Calculated properties

r2SCAN predicts that YAg2Ge2 in I4/mmm, #139 has an interband ε2 (0.5 eV) of 14, an interband ε2 (0.75 eV) of 44, an interband ε2 (1 eV) of 43, an interband ε2 (1.25 eV) of 27, an interband ε2 (1.5 eV) of 19 and an interband ε2 (2 eV) of 14.
r2SCAN+rVV10 gives C11H11BrO2S in Cc, #9 a quadrupole coupling size (Br) of 550 MHz and a highest NQR line (Br) of 275 MHz.
r2SCAN gives Pd7SnSb2Te2 in I4/mmm, #139 a resistivity times mean free path along worst axis of 81.2 ×10⁻¹⁶ Ω m².
r2SCAN+rVV10 predicts that C8F8 in I41/a, #88 has a calculated least direct gap of 4.68 eV.
r2SCAN with spin–orbit coupling gives CrMn2B4 in Immm, #71 an orbital moments (spins along a, Cr) of -0.012 μB and an orbital moments (spins along b, Cr) of -0.012 μB.
r2SCAN with HSE06 band edges predicts that a N antisite on the Al site in Al11O15N in P1, #1 (Wyckoff site 1a, (x, y, z) = (0.52, 0.24, 0.86), atomic chemical potentials minimizing the defect formation energy) (remark: further charges may be stable) has a formation energy with Fermi level at valence band top (charge +1) of 6.66 eV, a formation energy with Fermi level at valence band top (charge 0) of 7.76 eV, a formation energy with Fermi level at valence band top (charge -1) of 11.08 eV, a formation energy with Fermi level at valence band top (charge -2) of 14.51 eV and a formation energy with Fermi level at valence band top (charge -3) of 19.00 eV.
mBJ gives ScInGaCrO6 in R3, #146 a net magnetic moment of 0.3 μB per atom.
r2SCAN gives Pr2Co12P7 in P-6, #174 a bulk modulus of 187 GPa.
HSE06 gives F on O's site in LiNbO3-type ZnGeO3 in R3c a transition level above valence band (+1/0) of 3.67 eV and a transition level below conduction band (+1/0) of 0.01 eV.
PET-OMat-S (machine-learned potential) gives TaAu3Ni in C2/c, #15 a volume of 16 Å³ per atom.
r2SCAN predicts that potassium silver nitrate in C2/c, #15 has a formation energy of -0.7 eV per atom.
r2SCAN predicts that Sc4SnSbN in Cmcm, #63 has a log moment slope with log volume of 0.84 and a hydrostatic bulk modulus of 91.3 GPa.